First-principles data

[DFT-r2SCAN] Ti3Nb3Au (space group P-1): electronic density of states at the Fermi level N(EF) = 1.03 per eV per atom
[DFT-r2SCAN] ScCu2Si2 (space group I4/mmm): electronic density of states at the Fermi level N(EF) = 0.20 per eV per atom
[DFT-r2SCAN] La3Pd3Ge8 (space group C2/m): electronic density of states at the Fermi level N(EF) = 0.36 per eV per atom
[DFT-r2SCAN] HfNiB4 (space group Pbam): electronic density of states at the Fermi level N(EF) = 0.29 per eV per atom